Simulation summary

DFT (r2SCAN) predicts that CuMg₂Mn₃O₈ (space group Cm) has a cell volume V of 287.6 Å³ and a number of atoms in the cell of 28. PET-OMat-S (machine-learned potential) predicts that AlNbCo₆ (space group P4/mmm) has a unit-cell volume of 93.76 Å³ and a number of formula units Z of 1. DFT (r2SCAN) predicts that Cs₂KNpO₄ (space group P2/m) has a cell volume (8 atoms) of 164.2 Å³ and a volume per atom of 20.52 Å³. DFT (r2SCAN) gives Al₂AsN (space group Cm) a unit-cell volume (Z = 4) of 249.9 Å³.